Calculated properties

MnZnS2 (manganese zinc sulfide) (space group Cm, monoclinic) | PET-OMat-S (machine-learned potential) | unit cell volume (8 atoms) 169.6 Å³
Eu4NiRe2O12 (europium nickel rhenium oxide) (space group R3m, rhombohedral) | r²SCAN+U | unit cell volume (hexagonal axes, Z = 3) 708.5 Å³ | volume per atom 12.43 Å³
chromium antimony trisulfide (space group R-3, rhombohedral) | r²SCAN+rVV10 | unit cell volume (hexagonal axes, 30 atoms) 658.2 Å³
CrFeNi2 intermetallic (space group P4mm, tetragonal) | DFT (PBEsol) | unit cell volume (4 atoms) 42.64 Å³
BaPdI4O12 (space group P1, triclinic) | hybrid DFT (HSE06) | unit cell volume (18 atoms) 314.8 Å³
HfTi4N4 (space group C2/m) | DFT (r2SCAN) | unit cell volume 198.9 Å³ | number of formula units Z 2 | volume per atom 11.05 Å³
BaAu2Si (barium gold silicide) (space group P63/mmc, hexagonal) | DFT (r2SCAN) | unit cell volume (Z = 2) 197.5 Å³
Ba2SrF8 (barium strontium fluoride) (space group C2/m, monoclinic) | DFT (r2SCAN) | unit cell volume (22 atoms) 344.5 Å³
platinum(IV) fluoride (space group Fdd2, orthorhombic) | DFT (PBE) | unit cell volume (Z = 8) 549.6 Å³ | volume per atom 13.74 Å³
AgPS3 (space group P42/mnm, tetragonal) | r²SCAN+rVV10 | unit cell volume 465.8 Å³ | number of formula units Z 4 | volume per atom 23.29 Å³
mercuric molybdate (space group C2/c, monoclinic) | r²SCAN+D3(BJ) | unit cell volume (24 atoms) 325.5 Å³
K2TaNbO6 (potassium tantalum niobium oxide) (space group R3m, rhombohedral) | BLYP | unit cell volume (hexagonal axes) 409.2 Å³ | number of atoms in the cell 30
RuTaCN (space group R3m, rhombohedral) | DFT (PBE) | unit cell volume (hexagonal axes, Z = 3) 130.7 Å³
MnFeCu intermetallic (space group P4/nmm, tetragonal) | DFT (r2SCAN) | unit cell volume (Z = 2) 76.32 Å³
C20H10N2 (space group P-1, triclinic) | DFT-LDA | unit cell volume 579.7 Å³ | number of formula units Z 2
In3GaSb4 (indium gallium antimonide) (space group Amm2, orthorhombic) | DFT (r2SCAN) | unit cell volume (16 atoms) 538.0 Å³
Sc4CS3 (space group Cmmm, orthorhombic) | hybrid DFT (HSE06) | unit cell volume (16 atoms) 261.9 Å³
WNb5C6 (tungsten niobium carbide) (space group P-6m2, hexagonal) | hybrid DFT (HSE06) | unit cell volume (Z = 1) 134.1 Å³ | volume per atom 11.18 Å³
Al3In intermetallic (space group Pm-3m, cubic) | DFT (PBEsol) | unit cell volume 74.09 Å³ | number of formula units Z 1
Ca2TiSe4 (calcium titanium selenide) (space group Cmmm, orthorhombic) | DFT (r2SCAN) | unit cell volume (14 atoms) 383.0 Å³ | volume per atom 27.36 Å³
CsAlTe2 (cesium aluminum telluride) (space group I4/mcm, tetragonal) | DFT (r2SCAN) | unit cell volume 608.4 Å³ | number of formula units Z 4
ZrTl2Br2Cl4 (space group C2/m, monoclinic) | r²SCAN+rVV10 | unit cell volume 518.4 Å³ | number of atoms in the cell 18
In3AlGaP5 (indium aluminum gallium phosphide) (space group C2221, orthorhombic) | DFT (PBEsol) (remark: doubtful: it relaxed to a cell whose proportions differ from the given one's by over 8%) | unit cell volume (40 atoms) 929.4 Å³
Cd4Rb4O2SeS3 (space group P1, triclinic) | MACE-MPA-0 (machine-learned potential) | unit cell volume (Z = 1) 376.5 Å³